DFT results

Au(111) on Si2N2O(010) (sinoite structure) / r2SCAN+rVV10 with HSE06 band edges / barrier height ΦBn 4.59 eV
Si/amorphous Hf0.9Zr0.1O1.71N0.19 interface / r2SCAN with hybrid band edges (remark: a learned potential made the glass; this method failed its lab check) / ΔEc (Hf0.9Zr0.1O1.71N0.19 relative to Si) 1.39 eV / ΔEv (Si relative to Hf0.9Zr0.1O1.71N0.19) 2.634 eV
Fm-3m Au(110) on Pnma La2TiO5(100) / r2SCAN+rVV10 with HSE06 band edges (remark: this method failed a lab check: a barrier's change between two metals on one substrate) / barrier height ΦBn 2.45 eV / barrier height ΦBp 2.65 eV
HfAl3/3C-SiC(110) stack / r2SCAN with HSE06 band edges (remark: this method failed its lab check) / barrier height ΦBn 0.57 eV / barrier height ΦBp 1.65 eV
single-layer PtTe2 contacted by ZrSiS / r2SCAN+rVV10 with HSE06 band edges (remark: this method failed a lab check: a barrier's change between two contacts, against spectra) / barrier height ΦBn 0.851 eV / barrier height ΦBp -0.20 eV
Mo in place of Co at the interface of CoSi2(110) on Si(110), 1.59×10¹⁴ per cm² / r2SCAN (remark: another sort of site lies lower; an idealized interface; this method failed its lab check) / barrier height for electrons (ΦB,n) 0.29 eV / SBH for holes 0.49 eV
Pd(111)/MgO(001) stack / r2SCAN+rVV10 with HSE06 band edges / barrier height ΦBn 4.24 eV
P63/mmc La(0001) on Cc Cu2SiSe3(010) / r2SCAN+rVV10 with HSE06 band edges (remark: this method failed a lab check: a barrier's change between two metals on one substrate) / barrier height ΦBn 0.138 eV / barrier height ΦBp 1.28 eV
monolayer WSSe (Se side down) on Au(111) / r2SCAN+rVV10 with HSE06 band edges (remark: this method failed a lab check: a barrier's change between two contacts, against spectra) / barrier height ΦBn 1.101 eV / barrier height ΦBp 0.829 eV
Au(001)/Hf-terminated SrHfO3(101) stack / r2SCAN+rVV10 with HSE06 band edges / barrier height ΦBn 3.00 eV
cubic TaN(100) deposited on cubic TaRuSb(100) / r2SCAN+rVV10 with HSE06 band edges (remark: this method failed a lab check: a barrier's change between two metals on one substrate) / barrier height ΦBn 0.583 eV / barrier height ΦBp 0.664 eV
Ag(001)/Li2O(111) stack / r2SCAN+rVV10 with HSE06 band edges / barrier height ΦBn 4.51 eV